{"compound": "monoclinic gallium(III) sulfide", "method": "r2SCAN+rVV10", "unit cell volume (Z = 4) [Å³]": 428.6}